First-principles data

| compound | space group | method | compression modulus [GPa] |
|---|---|---|---|
| CuZn2 | Cmcm | r²SCAN | 121 |
| Nb4Mo3Ru | Pmmm | r²SCAN | 231 |
| NaCa2InBr6 | R3 | GGA-PBEsol | 22 |
| Au3N | Pm-3m | HSE06 | 108 |
| CeNi2Al | P6_3/mmc | r²SCAN | 101 |
| GdNi4Si | Cmmm | r²SCAN | 166 |
| Ba4Gd2Cd3S10 | Cmc21 | r2SCAN+rVV10 | 52 |
| Ti5ZnGa4 | P4/mmm | r²SCAN | 124 |